CsCr2F6 [I41/amd, No. 141] was studied in r2SCAN+U, where its unit cell volume equals 576.7 Å³ and its number of formula units Z equals 4.
Within BLYP, Na3AlF6 [P21/c, No. 14] is found to have a unit cell volume of 249.4 Å³ and a number of atoms in the cell of 20.
Within DFT (PBE), Mn2SbN3 [Amm2, No. 38] is found to have a unit cell volume of 152.3 Å³ and a number of formula units Z of 2.
Zr3VP4 [P3m1, No. 156] was studied in HISS, where its unit cell volume (8 atoms) equals 136.1 Å³ and its volume per atom equals 17.02 Å³.
TlIn3Sc4O8 [Pm, No. 6] was studied in SevenNet-l3i5+D3(BJ) (machine-learned potential), where its unit cell volume equals 276.5 Å³, its number of formula units Z equals 1 and its volume per atom equals 17.28 Å³.
CsNa2CuO2 [Pnnm, No. 58] was studied in r2SCAN meta-GGA, where its unit cell volume (12 atoms) equals 226.1 Å³.
Within optB88-vdW, filled skutterudite CeOs4P12 is found to have a unit cell volume of 542.0 Å³ and a number of atoms in the cell of 34.
BaMgSe2 [Pnma] was studied in r2SCAN+rVV10, where its unit cell volume (16 atoms) equals 449.1 Å³.
Ti3ZnAl2 [Cmmm] was studied in DFT-LDA, where its unit cell volume equals 179.7 Å³ and its number of formula units Z equals 2.
Mg3BeP2O [P4/mmm, No. 123] was studied in AM05, where its unit cell volume (Z = 1) equals 118.9 Å³ and its volume per atom equals 16.99 Å³.
Within DFT (PBEsol), SrTiO3 [R3m, No. 160] is found to have a unit cell volume (hexagonal axes) of 179.7 Å³ and a number of atoms in the cell of 15.
HfTa3SiC2 [Cmcm, No. 63] was studied in r2SCAN meta-GGA, where its unit cell volume equals 388.1 Å³ and its number of formula units Z equals 4.
Within rSCAN, LiScS2 [P-3m1, No. 164] is found to have a unit cell volume of 72.14 Å³ and a number of formula units Z of 1.
Within r2SCAN+rVV10, In [C2/m, No. 12] is found to have a unit cell volume (10 atoms) of 259.8 Å³.
Within SevenNet-l3i5+D3(BJ) (machine-learned potential), ScO2 [C2/m, No. 12] is found to have a unit cell volume of 127.4 Å³ and a number of atoms in the cell of 12.
Within OFR2, HfPd4Zn [F-43m, No. 216] is found to have a unit cell volume of 384.1 Å³ and a number of formula units Z of 4.